| formula | space group | theory | result |
|---|---|---|---|
| α-tungsten monoboride | I41/amd | PBEsol | unit cell volume (Z = 8) 164.1 Å³; volume per atom 10.26 Å³ |
| gaspéite (nickelous carbonate) | - | MACE-MPA-0 (machine-learned potential) | unit cell volume (hexagonal axes) 275.3 Å³; number of atoms in the cell 30 |
| PbSi | I-4m2 | MACE-MPA-0 (machine-learned potential) | unit cell volume (Z = 2) 98.71 Å³; volume per atom 24.68 Å³ |
| gallium monoselenide | C2/m | HSE06+D3 | unit cell volume 626.2 Å³; number of atoms in the cell 24 |